{"compound": "sibirskite (CaBO2(OH))", "method": "r2SCAN", "volume of the unit cell (24 atoms) [Å³]": 253.9, "volume per atom [Å³]": 10.58}